Calculated properties

- CoAlF5 (space group C2/m): r2SCAN+U principal EFG component Vzz at the Co site 8.58 ×10²¹ V/m², electric field gradient asymmetry η at the cobalt nucleus 0.05, magnitude of CQ(Co) 87.1 MHz, highest NQR transition frequency for Co 18.7 MHz, principal EFG component Vzz at the Al site -0.59 ×10²¹ V/m², electric field gradient asymmetry η at the aluminum nucleus 0.05
- rhombohedral BaTi₄Te₈ (space group R3̄m): r2SCAN+rVV10 DOS at EF with SOC 0.58 per eV per atom
- orthorhombic La₄Pd₃Si (space group Pmm2): r2SCAN abs. cross section per particle volume (small sphere in water, 400–700 nm) 20 μm²/μm³, abs. cross section per particle volume (small sphere in water, 700–1350 nm) 5.7 μm²/μm³
- trigonal NiBiTe (space group P3m1): r2SCAN-L DOS within ~0.2 eV of EF 0.421 states/eV per atom, average Fermi velocity 7.013 10⁵ m/s
- diaspore (aluminum oxyhydroxide), evaluated at temperature T = 600 K: r2SCAN third-order anharmonic force in classically sampled thermal configurations as a percent of the harmonic force 19, percent 4-phonon contribution to τ⁻¹ of heat-carrying phonons 9, percentage of lattice thermal conductivity from wave-like tunnelling 7
- gallium nitride covered by amorphous Al₀.₉Zr₀.₁O₁.₃₃N₀.₁₅: r2SCAN with hybrid band edges (remark: a learned potential made the glass; this method failed a lab check: barrier for electrons) conduction band offset (Al₀.₉Zr₀.₁O₁.₃₃N₀.₁₅ relative to GaN) 2.28 eV
- monoclinic Pd₂Zn₃Al (space group C2/c): r2SCAN PDOS(EF) of palladium 4d orbitals per eV per atom of Pd 0.14, PDOS(EF) of zinc 3d orbitals per eV per atom of Zn 0.006, PDOS(EF) of aluminum 3p orbitals per eV per atom of Al 0.32
- KHBr2 (space group I4/mcm): PET-MAD-S 1.6 (machine-learned potential) lowest ω_opt(Γ) (< 0 if imaginary) 38.93 cm-1
- trigonal RbKTeF₆ (space group P3): r2SCAN me* (∥ ab) 5.7 m_0, effective electron mass in the c direction 1.6 m_0
- SrLa3Bi4 (space group P2/c): r2SCAN+rVV10 n(La 5d) per atom summed over filled states 2.0, n(La 4f) per atom summed over filled states 0.1, La 4f-band center vs. EF (occupied states) -0.63 eV, n(Bi 6s) per atom summed over filled states 1.7, Bi 6s-band center vs. EF (occupied states) -9.72 eV, n(Bi 6p) per atom summed over filled states 4.0
- monoclinic ZrZn₁₁Al (space group C2/m): r2SCAN elastic tensor component C11 149 GPa, elastic tensor component C12 68.1 GPa, elastic tensor component C13 75.1 GPa, elastic tensor component C22 184 GPa, elastic tensor component C23 73.8 GPa, elastic tensor component C33 183 GPa
- AgLi2LaBi2 (space group P-3m1): r2SCAN volume 24.5 A^3/atom
- orthorhombic Sr₃Zn₈ (space group Immm): r2SCAN elastic tensor component C11 61.6 GPa, elastic tensor component C12 24.2 GPa, elastic tensor component C13 36.0 GPa, elastic tensor component C22 78.3 GPa, elastic tensor component C23 42.2 GPa, elastic tensor component C33 70.8 GPa
- hexagonal BaPdSb (space group P6̄m2): r2SCAN+rVV10 bulk resistivity times mean free path along the axis where the product is largest 76.0 ×10⁻¹⁶ Ω m²
- tetragonal CrPt₂Au (space group P4/mmm): r2SCAN ⟨q_Bader⟩(Cr) 1.15 e, ⟨q_Bader⟩(Pt) -0.44 e, ⟨q_Bader⟩(Au) -0.27 e
- monoclinic Ba₂PdIn₃ (space group Cm): r2SCAN bulk modulus B0 35 GPa
- monoclinic Sr₈CoMn₂N₈ (space group C2/m): r2SCAN ΔEf -0.85 eV atom⁻¹
- Cr2MnCo (space group F-43m): r2SCAN net magnetic moment μ 1.02 μ_B/atom
- tetragonal HfCuZn₆ (space group P4/mmm): HISS volume 15.0 A^3/atom
- orthorhombic SrAu₁₀Ga₂ (space group Fmmm): r2SCAN bare conduction-electron plasma energy Ep 4.90 eV, minimum unscreened plasma energy over polarizations 4.15 eV, negative of the ratio of the real to the imaginary part of the permittivity at 633 nm 1.0, solar-weighted absorptance of an optically thick sample 27 %, daylight transmittance of a 10 nm film 28 %, hyperbolic bandwidth 0.00 eV
- Cs2ZnGe2O6 (space group C2221): r2SCAN nearest-neighbour Ge–O distance 1.73 angstrom, nearest-neighbour Zn–O distance 1.96 angstrom, nearest-neighbour Cs–O distance 3.06 angstrom
- monoclinic Li₂PuZr₂Se₆ (space group C2/m): r2SCAN mean atoms-in-molecules (AIM) basin volume for Li 4.0 Å^3, mean atoms-in-molecules (AIM) basin volume for Pu 21.1 Å^3, mean atoms-in-molecules (AIM) basin volume for Zr 14.0 Å^3, mean atoms-in-molecules (AIM) basin volume for Se 34.1 Å^3
- orthorhombic WMo₂MnB₄ (space group Amm2): r2SCAN mean atoms-in-molecules (AIM) basin volume for W 12.9 Å^3, mean atoms-in-molecules (AIM) basin volume for Mo 12.5 Å^3, mean atoms-in-molecules (AIM) basin volume for Mn 9.4 Å^3, mean atoms-in-molecules (AIM) basin volume for B 8.1 Å^3
- K4Nb6O17 (space group Pna21): BLYP computed band gap Eg 2.74 eV [expt.: band gap 3.3 eV]
- tetragonal La₂Cu₃SnGe₄ (space group P4̄m2): r2SCAN R(450 nm) 55 %, R(550 nm) 57 %, R(633 nm) 59 %, R(650 nm) 59 %
- Ruddlesden–Popper Ba₃Sn₂O₇: r2SCAN shear modulus 69 GPa, Young's modulus of elasticity 174 GPa
- monoclinic SrN₂I₂ (space group C2/m): r2SCAN+rVV10 principal EFG component Vzz at the Sr site 0.88 ×10²¹ V/m², electric field gradient asymmetry η at the strontium nucleus 0.10, magnitude of CQ(Sr) 6.52 MHz, highest NQR transition frequency for Sr 1.09 MHz, principal EFG component Vzz at the N site -11.5 ×10²¹ V/m², electric field gradient asymmetry η at the nitrogen nucleus 0.00
- monoclinic yttrium pentaphosphide (YP₅) (space group P2₁/m), P-site vacancy, 4f position, fractional coordinates 0.29, 0.53, 0.4: HSE06 donor level (+/0) above Ev 0.67 eV, donor level (+/0) below Ec 0.04 eV
- orthorhombic Zr₂Co₂Ni (space group Immm): EAM (force field) lowest ω_opt(Γ) (< 0 if imaginary) 70.32 cm-1
- tetragonal SrMgIn₃ (space group I4̄m2): HSE06 (remark: doubtful: it includes the strain energy of another functional's geometry) ΔEf -0.38 eV atom⁻¹
- hexagonal Mg₃Rh₂ZnIn₃ (space group P6̄2m): r2SCAN ⟨q_Bader⟩(Mg) 1.57 e, ⟨q_Bader⟩(Rh) -1.66 e, ⟨q_Bader⟩(Zn) -0.58 e, ⟨q_Bader⟩(In) -0.28 e
- orthorhombic C₅H₇N₃ (space group P2₁2₁2₁): r2SCAN+rVV10 elastic tensor component C11 22.2 GPa, elastic tensor component C12 12.7 GPa, elastic tensor component C13 11.4 GPa, elastic tensor component C22 18.4 GPa, elastic tensor component C23 9.6 GPa, elastic tensor component C33 70.6 GPa